Computed values

Q: What does r2SCAN+rVV10 give for C$_{10}$H$_{10}$FeN$_4$O$_{10}$ (space group P$\bar{1}$, triclinic) (under an applied pressure of 4.5 GPa)?
A: The longest distance from N to its first shell of neighbours is 1.366 Å and the change in volume is -15.32 %.